Calculated properties

crystal & space group & method & result \\
\hline
Cd2HfO4 & C2/m & HSE06 & volume of the unit cell 197.5 Å³; number of atoms in the cell 14 \\
orthorhombic KPbLaF$_{6}$ & Imm2 & r2SCAN & volume of the conventional unit cell (Z = 2) 311.2 Å³ \\
monoclinic MnSe$_{2}$O$_{5}$ & C2/c & HSE06 & unit cell volume (Z = 4) 467.1 Å³ \\
cubic Ca$_{6}$PtO$_{8}$ & Fm$\bar{3}$m & PBEsol & cell volume (60 atoms) 828.9 Å³ \\